DFT results

- parkerite-type Ni3Bi2S2: r2SCAN+rVV10 net magnetic moment 0.00 μB/formula unit